LaPd₄Cu in Cmmm was studied in DFT-r2SCAN, where its Cu 3d PDOS per atom integrated over occupied states equals 9.7 and its occupied Cu 3d band center relative to the Fermi level equals -2.36 eV.